## L12 Ag3Au (Pm-3m)
AM05 results
cell volume V (4 atoms): 67.78 Å³

## AgAu2Cu2 (#15)
DFT-PBEsol results
cell volume V: 295.9 Å³
number of formula units Z: 4
volume per atom: 14.80 Å³